Calculated properties

## Ca2BiNbO6 (No. 36)
r2SCAN results
remark: signs depend on the cell's orientation
electronic term of the EO tensor element r23: 0.42 pm/V
electronic term of the EO tensor element r13: 0.41 pm/V
electronic term of the EO tensor element r33: -0.64 pm/V
electronic term of the EO tensor element r42: 0.37 pm/V
electronic term of the EO tensor element r51: 0.36 pm/V

## defect chalcopyrite HgAl2Te4
r2SCAN and r2SCAN+rVV10 results
remark: signs depend on the cell's orientation
electronic term of the EO tensor element r41: -4.41 pm/V
electronic term of the EO tensor element r63: -4.21 pm/V
electronic term of the EO tensor element r51: 0.92 pm/V
electronic term of the EO tensor element r13: 0.88 pm/V

## K2SrP4O12 (I-4)
r2SCAN results
remark: signs depend on the cell's orientation
electronic term of the EO tensor element r41: 0.03 pm/V
electronic term of the EO tensor element r63: 0.03 pm/V
electronic term of the EO tensor element r51: -0.17 pm/V
electronic term of the EO tensor element r13: -0.16 pm/V

## In7AlP8 (F-43m)
r2SCAN and r2SCAN+rVV10 results
remark: signs depend on the cell's orientation
electronic term of the EO tensor element r41: 2.59 pm/V

## ordered Ba0.5Sr0.5Al2O4 (No. 44)
r2SCAN results
remark: signs depend on the cell's orientation
electronic term of the EO tensor element r42: -0.29 pm/V
electronic term of the EO tensor element r51: -0.22 pm/V
electronic term of the EO tensor element r13: -0.22 pm/V
electronic term of the EO tensor element r23: -0.28 pm/V
electronic term of the EO tensor element r33: 0.35 pm/V

## 3R-MoSeS (R3m)
r2SCAN and r2SCAN+rVV10 results
remark: signs depend on the cell's orientation
electronic term of the EO tensor element r33: 6.46 pm/V
electronic term of the EO tensor element r51: 0.27 pm/V
electronic term of the EO tensor element r13: 0.11 pm/V
electronic term of the EO tensor element r22: 0.00 pm/V

## Ca4LaO(BO3)3 (No. 8)
r2SCAN results
remark: signs depend on the cell's orientation
electronic term of the EO tensor element r42: -0.49 pm/V
electronic term of the EO tensor element r33: 0.33 pm/V
electronic term of the EO tensor element r21: -0.72 pm/V
electronic term of the EO tensor element r31: 0.47 pm/V
electronic term of the EO tensor element r53: 0.45 pm/V
electronic term of the EO tensor element r11: 0.01 pm/V

## FeSi4As4 (P1)
r2SCAN results
remark: signs depend on the cell's orientation
electronic term of the EO tensor element r53: -0.31 pm/V
electronic term of the EO tensor element r12: 0.14 pm/V
electronic term of the EO tensor element r32: 0.08 pm/V
electronic term of the EO tensor element r62: -0.10 pm/V
electronic term of the EO tensor element r11: 0.25 pm/V
electronic term of the EO tensor element r31: -0.32 pm/V

## CaLaAl3O7 (No. 35)
r2SCAN results
remark: signs depend on the cell's orientation
electronic term of the EO tensor element r51: -0.07 pm/V
electronic term of the EO tensor element r42: 0.08 pm/V
electronic term of the EO tensor element r23: 0.08 pm/V
electronic term of the EO tensor element r33: -0.04 pm/V
electronic term of the EO tensor element r13: -0.07 pm/V

## ordered Ge0.1875Si0.8125 (No. 1)
r2SCAN results
remark: signs depend on the cell's orientation
electronic term of the EO tensor element r33: 0.01 pm/V
electronic term of the EO tensor element r22: 0.01 pm/V
electronic term of the EO tensor element r61: 0.01 pm/V
electronic term of the EO tensor element r12: 0.01 pm/V
electronic term of the EO tensor element r51: 0.00 pm/V
electronic term of the EO tensor element r43: 0.00 pm/V

## MgInGaSe4 (No. 82)
r2SCAN and r2SCAN+rVV10 results
remark: signs depend on the cell's orientation
electronic term of the EO tensor element r63: -3.09 pm/V
electronic term of the EO tensor element r41: -2.98 pm/V
electronic term of the EO tensor element r13: 0.93 pm/V
electronic term of the EO tensor element r51: 0.89 pm/V

## Ba2Nb2O7 (No. 36)
r2SCAN results
remark: signs depend on the cell's orientation
electronic term of the EO tensor element r51: -0.89 pm/V
electronic term of the EO tensor element r33: -1.33 pm/V
electronic term of the EO tensor element r13: -0.84 pm/V
electronic term of the EO tensor element r23: 0.27 pm/V
electronic term of the EO tensor element r42: 0.25 pm/V

## BaZnSnS4 (No. 43)
r2SCAN and r2SCAN+rVV10 results
remark: signs depend on the cell's orientation
electronic term of the EO tensor element r42: -1.58 pm/V
electronic term of the EO tensor element r23: -1.92 pm/V
electronic term of the EO tensor element r33: 1.15 pm/V
electronic term of the EO tensor element r13: 1.01 pm/V
electronic term of the EO tensor element r51: 0.94 pm/V

## CaAl2SiN4 (No. 31)
r2SCAN results
remark: signs depend on the cell's orientation
electronic term of the EO tensor element r51: -0.41 pm/V
electronic term of the EO tensor element r13: -0.40 pm/V

## Cu2GaBS4 (No. 82)
r2SCAN results
remark: signs depend on the cell's orientation
electronic term of the EO tensor element r51: 1.66 pm/V
electronic term of the EO tensor element r13: 1.65 pm/V
electronic term of the EO tensor element r41: 0.48 pm/V
electronic term of the EO tensor element r63: 0.48 pm/V

## Zn2Ga2O5 (No. 160)
r2SCAN results
remark: signs depend on the cell's orientation
electronic term of the EO tensor element r33: 0.09 pm/V
electronic term of the EO tensor element r22: 0.33 pm/V
electronic term of the EO tensor element r13: 0.00 pm/V
electronic term of the EO tensor element r51: 0.00 pm/V